Computed values

We ran r2SCAN on ZrCuGa (P63/mmc) and found that its ħω_p is 3.18 eV, its root mean square (RMS) electron velocity on the Fermi surface is 5.40 ×10⁵ m/s, its product of electrical resistivity ρ and carrier mean free path λ is 27.8 ×10⁻¹⁶ Ω m², its smallest intraband plasma frequency is 2.86 eV, its maximum plasma frequency is 3.33 eV and its product of resistivity and electron mean free path along the most favourable axis is 25.6 ×10⁻¹⁶ Ω m².
When cubic MoTaBa$_{2}$O$_{6}$ (No. 225) is calculated with r2SCAN+U, the K/G is 1.71, the longitudinal acoustic velocity is 6.25 km s⁻¹, the transverse elastic wave velocity v$_{t}$ is 3.58 km s⁻¹, the v$_{m}$ is 3.98 km s⁻¹, the Debye temperature T$_{D}$ is 493 K and the minimum lattice contribution to the thermal conductivity is 1.3 W/mK.